Calculated properties

- ScCo3 [P63/mmc]: r2SCAN average Bader charge of Sc 1.53 e, average Bader charge of Co -0.51 e
- LaPt3AuB [P6/mmm]: r2SCAN average Bader charge of La 1.73 e, average Bader charge of Pt -0.54 e, average Bader charge of Au -0.43 e, average Bader charge of B 0.33 e
- LaCu2GaP [I4mm]: r2SCAN average Bader charge of La 1.52 e, average Bader charge of Cu -0.12 e, average Bader charge of Ga -0.20 e, average Bader charge of P -1.09 e
- Sr2Au5Zn2 [P4/mmm]: r2SCAN average Bader charge of Sr 1.45 e, average Bader charge of Au -0.67 e, average Bader charge of Zn 0.24 e
- C15H12N2O4S [P-1]: r2SCAN+rVV10 average Bader charge of C 0.37 e, average Bader charge of H 0.12 e, average Bader charge of O -1.15 e, average Bader charge of N -1.31 e, average Bader charge of S 0.25 e
- SrLaGaGe [Amm2]: r2SCAN average Bader charge of Sr 1.29 e, average Bader charge of La 1.31 e, average Bader charge of Ga -1.10 e, average Bader charge of Ge -1.50 e
- La3Pd3Bi4 [I-43d]: r2SCAN+rVV10 average Bader charge of La 1.52 e, average Bader charge of Pd -0.86 e, average Bader charge of Bi -0.50 e
- CaMnSe2 [P-3m1]: r2SCAN average Bader charge of Ca 1.47 e, average Bader charge of Mn 1.19 e, average Bader charge of Se -1.33 e